1. WSe2 (P63mc): GFN1-xTB (tight binding) (remark: doubtful: it relaxed to a cell whose proportions differ from the given one's by over 8%) ΔE relative to 2H 2.32 meV per atom